Simulation summary

1. tetragonal Mn-Fe-Os-Ir compound Mn6FeOsIr2 (I41md, tetragonal): r²SCAN conventional cell volume (Z = 4) 544.0 Å³, volume per atom 13.60 Å³
2. trigonal strontium magnesium sulfide (Sr2MgS3) (P-3m1, trigonal): r²SCAN conventional cell volume 144.1 Å³, number of formula units Z 1, volume per atom 24.02 Å³
3. rhombohedral CsSSeY (R3m, rhombohedral): MS-B86bl conventional cell volume (hexagonal axes, Z = 3) 383.2 Å³
4. orthorhombic Ta-Nb-W-Ag compound Ta3NbW2Ag2 (Pmm2, orthorhombic): MACE-MPA-0 (machine-learned potential) (remark: doubtful: it relaxed to a cell whose proportions differ from the given one's by over 8%) conventional cell volume (8 atoms) 143.7 Å³
5. monoclinic Ge2Si2TaTi (C2/m, monoclinic): MACE-MPA-0 (machine-learned potential) conventional cell volume (Z = 2) 184.6 Å³, volume per atom 15.38 Å³
6. cubic palladium phosphide (Pd2P) (Fm-3m, cubic): r²SCAN conventional cell volume (Z = 4) 184.2 Å³
7. La3MnSi6 (Cmcm): r²SCAN conventional cell volume (Z = 4) 835.6 Å³
8. tetragonal Ti-Ru-Pt-Al compound TiRuPtAl (P4mm, tetragonal): r²SCAN conventional cell volume (Z = 1) 57.74 Å³
9. orthorhombic FGe3O31RhSn12 (Fmm2, orthorhombic): HSE conventional cell volume 2204 Å³, number of formula units Z 4, volume per atom 11.48 Å³
10. tetragonal Sc-Hf-Cu compound Sc3HfCu2 (P4mm, tetragonal): r²SCAN conventional cell volume 115.8 Å³, number of formula units Z 1
11. tetragonal tantalum ruthenium boride (Ta2RuB2) (P4/mbm, tetragonal): r²SCAN conventional cell volume (10 atoms) 117.7 Å³
12. cubic Ba3GeO5 (P-43m, cubic): r²SCAN conventional cell volume (Z = 1) 172.8 Å³
13. Ag2Se (P4/nmm): r²SCAN+rVV10 conventional cell volume (Z = 2) 117.0 Å³
14. monoclinic tantalum oxide (TaO2) (P21/c, monoclinic): r²SCAN conventional cell volume (12 atoms) 139.9 Å³
15. orthorhombic Ti-Ta compound TiTa4 (Fmmm, orthorhombic): SevenNet-0 (machine-learned potential) conventional cell volume (Z = 4) 361.2 Å³, volume per atom 18.06 Å³
16. tetragonal silver gold tin antimonide (Ag4AuSnSb2) (P-4m2, tetragonal): r²SCAN conventional cell volume (8 atoms) 165.6 Å³, volume per atom 20.70 Å³
17. orthorhombic GeO8Si2Sn (Pmmm, orthorhombic): DFT-LDA conventional cell volume 109.6 Å³, number of formula units Z 1
18. triclinic barium silver sulfide (BaAg4S3) (P1, triclinic): r²SCAN+rVV10 conventional cell volume (16 atoms) 354.6 Å³, volume per atom 22.16 Å³
19. BaSr3Ag4In4 (Pm): r²SCAN conventional cell volume 341.5 Å³, number of atoms in the cell 12
20. trigonal SSeSn (P-3m1, trigonal): r²SCAN+D3(BJ) conventional cell volume 295.1 Å³, number of formula units Z 4
21. rhombohedral CHf5N4 (R-3m, rhombohedral): SevenNet-l3i5 (machine-learned potential) conventional cell volume (hexagonal axes) 355.9 Å³, number of formula units Z 3
22. orthorhombic Cu-Mn compound Cu3Mn (Pmmm, orthorhombic): GGA-PBEsol (remark: not the ground state) conventional cell volume (4 atoms) 47.73 Å³
23. monoclinic AlAs2In2Sb (Cm, monoclinic): rev-vdW-DF2 conventional cell volume 347.9 Å³, number of atoms in the cell 12, volume per atom 28.99 Å³
24. rhombohedral H4Hf4I4Se3Te (R3m, rhombohedral): rVV10 conventional cell volume (hexagonal axes) 1045 Å³, number of formula units Z 3, volume per atom 21.77 Å³
25. monoclinic magnesium cadmium selenide (MgCdSe2) (Cm, monoclinic): GGA-PBEsol conventional cell volume 650.4 Å³, number of formula units Z 6
26. monoclinic Al2GeMgO6 (P21/c, monoclinic): r²SCAN conventional cell volume 402.0 Å³, number of atoms in the cell 40, volume per atom 10.05 Å³
27. trigonal In2PSb (P3m1, trigonal): r²SCAN conventional cell volume 121.2 Å³, number of formula units Z 1
28. orthorhombic lanthanum niobium oxide (La3NbO7) (Cmcm, orthorhombic): DFT-LDA conventional cell volume 625.9 Å³, number of atoms in the cell 44, volume per atom 14.22 Å³
29. tetragonal AsCu2LaP (I4mm, tetragonal): r²SCAN conventional cell volume (10 atoms) 178.8 Å³
30. rhombohedral Ru-Co-Al compound Ru2CoAl4 (R-3m, rhombohedral): SOGGA conventional cell volume (hexagonal axes) 293.5 Å³, number of atoms in the cell 21
31. trigonal potassium scandium manganese chloride (KScMnCl6) (P312, trigonal): r²SCAN conventional cell volume 254.3 Å³, number of formula units Z 1
32. tetragonal Al2Bi2KRu6Ti6 (P-4m2, tetragonal): r²SCAN conventional cell volume (17 atoms) 312.5 Å³, volume per atom 18.38 Å³